First-principles data

HfCo<sub>6</sub>Ge<sub>6</sub> in P6/mmm was studied in r2SCAN, where its electron occupation of the 4p subshell per germanium atom equals 2.9 and its occupied Ge 4p band centre relative to E<sub>F</sub> equals -4.43 eV.
Within r2SCAN, the (110) surface of manganese distannide (MnSn<sub>2</sub>) in I4/mcm is found to have a surface formation energy of 0.7 J m⁻².
rock-salt magnesium monoxide (using r2SCAN+D4 cell and atomic positions) was studied in r2SCAN, where its ε<sub>∞</sub> equals 2.99. As measured, it has an electronic permittivity of 3 (NaCl type).
ZrTi<sub>2</sub>In<sub>5</sub> in I4/mmm was studied in r2SCAN (remark: metallic, and in good metals electrons carry most of the heat), where its B/G ratio equals 1.63, its longitudinal sound velocity equals 4.66 km/s, its shear-wave speed c<sub>s</sub> equals 2.71 km/s, its mean acoustic wave velocity equals 3.00 km/s, its θ<sub>Debye</sub> equals 326 K and its minimum phonon thermal conductivity equals 0.75 W/mK.
silicon(IV) bromide (SiBr<sub>4</sub>) in I-42m (pressurized to 2 GPa) was studied in HSE06+D3, where its frequency of the lowest Γ-point optical mode (negative values denote imaginary frequencies) equals 52.93 1/cm.
Within r2SCAN, Sr<sub>2</sub>Cu<sub>2</sub>TeSF<sub>2</sub> in P4mm is found to have a S-site V<sub>zz</sub> of -3.28 ×10²¹ V/m², an asymmetry parameter of the electric field gradient at S of 0.00, an absolute value of eQV_zz/h at the sulfur nucleus of 5.51 MHz, a S NQR frequency ν<sub>NQR</sub> (highest line) of 2.75 MHz, a F-site V<sub>zz</sub> of 0.74 ×10²¹ V/m² and an asymmetry parameter of the electric field gradient at F of 0.50.
Mg3Rh5 in Cmmm was studied in r2SCAN (remark: metallic, and in good metals electrons carry most of the heat), where its B/G ratio equals 2.60, its longitudinal sound velocity equals 5.24 km/s, its shear-wave speed c<sub>s</sub> equals 2.64 km/s, its mean acoustic wave velocity equals 2.96 km/s, its θ<sub>Debye</sub> equals 362 K and its minimum phonon thermal conductivity equals 0.99 W/mK.
Within r²SCAN+rVV10, Ba<sub>2</sub>EuTe<sub>3</sub> in P-3m1 is found to have an absolute local spin moment on Eu including SOC of 6.87 μ_B and a net spin moment with SOC of 6.98 μB per formula unit.
C on P's site in Sr3P14 in P21/c (site 4e at 0.25 0.0 0.68) was studied in r²SCAN with HSE06 band edges, where its ε(0/+) − E<sub>v</sub> equals 0.67 eV, its E<sub>c</sub> − ε(0/+) equals 1.87 eV, its ε(−/0) − E<sub>v</sub> equals 0.82 eV and its E<sub>c</sub> − ε(−/0) equals 1.72 eV.
Within PBEsol+D3, MgCdSSe in P3m1 ((0001)-plane biaxial strain: -0.5%) is found to have an E<sub>strained</sub> − E<sub>unstrained</sub> of 0.310 meV per atom and a mean in-plane normal stress in the tension-positive convention of -0.399 GPa.
Within r²SCAN+rVV10, La6PdSb2 in P-62m is found to have an electron occupation of the 5s subshell per antimony atom of 1.5, an occupied Sb 5s band centre relative to E<sub>F</sub> of -9.22 eV, an electron occupation of the 5p subshell per antimony atom of 3.6 and an occupied Sb 5p band centre relative to E<sub>F</sub> of -2.56 eV.
Within r²SCAN with HSE06 band edges, AgZn deposited on Si(001) (remark: this method failed its lab check) is found to have an electron Schottky barrier of 0.67 eV and a hole Schottky barrier of 0.45 eV.
Cs<sub>3</sub>Ba<sub>4</sub>(CO<sub>3</sub>)<sub>3</sub>F<sub>5</sub> in P6<sub>3</sub>mc was studied in r2SCAN (remark: has imaginary modes), where its ε<sub>∞</sub> equals 2.54, its ionic contribution to the dielectric constant equals 8.00, its refr. index equals 1.59, its birefringence equals 0.021, its normal-incidence reflectance below the band gap equals 0.052 and its optical polarizability equals 35.4 Å³ per formula unit.
MnCu<sub>4</sub>Zn in P4/mmm was studied in r2SCAN, where its volume per atom equals 12 Å³/atom.
Within v2-sregTM, the (11-20) surface of ScZrPSe in R3m (9.2 Å thick film) is found to have a DOS near E<sub>F</sub> (about ±0.2 eV) of 0.633 states/eV per atom.
BaIrIn<sub>4</sub> in Pmma was studied in r²SCAN + spin-orbit coupling (remark: The undoped crystal's own electrons and holes change the coefficient by 10 μV/K or more up to 10²⁰ per cm³ at 300 K, up to 10²¹ at 600 K and up to 10²¹ at 900 K, and the second set's often at heavier doping and lower temperature too. Those values hang on the overlap, and on giving electrons and holes the same relaxation time. HSE06 gives these bands no gap), where its ratio of c-axis electrical conductivity to relaxation time at room temperature without doping equals 150 ×10¹⁸ per Ω m s, its ratio of c-axis electrical conductivity to relaxation time at 600 K without doping equals 140 ×10¹⁸ per Ω m s and its ratio of c-axis electrical conductivity to relaxation time at 900 K without doping equals 140 ×10¹⁸ per Ω m s.
Ba2HfSe4 in P21/m was studied in r²SCAN+rVV10, where its energy spacing of the two uppermost valence bands equals 0.03 eV.
Within r²SCAN+U, TiVO<sub>4</sub> in Pm is found to have an energy above the convex hull of 28 meV per atom and a theoretical density of 3.99 g/cm^3.
Ni<sub>6</sub>GeSe<sub>2</sub> in I4mm was studied in r2SCAN, where its Ge-site V<sub>zz</sub> equals -1.85 ×10²¹ V/m², its asymmetry parameter of the electric field gradient at Ge equals 0.02, its absolute value of eQV_zz/h at the germanium nucleus equals 8.77 MHz and its Ge NQR frequency ν<sub>NQR</sub> (highest line) equals 1.46 MHz.
Electrons in the conduction band of CaMgP<sub>2</sub>Se<sub>6</sub> in R3 was studied in r²SCAN + spin-orbit coupling, where its Seebeck coefficient S at T = 600 K and doping concentration 1e+18 cm⁻³ equals -661 μV K⁻¹, its Seebeck coefficient S at T = 600 K and doping concentration 1e+19 cm⁻³ equals -462 μV K⁻¹, its Seebeck coefficient S at T = 600 K and doping concentration 1e+20 cm⁻³ equals -264 μV K⁻¹ and its Seebeck coefficient S at T = 600 K and doping concentration 1e+21 cm⁻³ equals -78 μV K⁻¹.
Within r2SCAN, CsMgBiBr6 in P-31c is found to have a calculated energy band gap of 3.9 eV.
InAl<sub>2</sub>P<sub>3</sub> in Imm2 was studied in HSE06@PBE, where its calculated direct band gap equals 2.344 eV.
Within r2SCAN, Ca<sub>2</sub>Pd<sub>4</sub>AuSn<sub>3</sub> in P-4m2 is found to have a free-carrier plasma frequency of 4.75 eV, an rms band velocity at the Fermi level of 6.18 ×10⁵ m/s, an interconnect figure of merit ρλ of 14.1 ×10⁻¹⁶ Ω m², a minimum plasma energy ħω_p of 3.31 eV, a plasma frequency along the direction where it is highest of 5.33 eV and a ρλ product along the best axis of 11.1 ×10⁻¹⁶ Ω m².
Within r²SCAN+U, MgNi<sub>2</sub>O<sub>3</sub> in Immm is found to have a compression modulus of 197 GPa.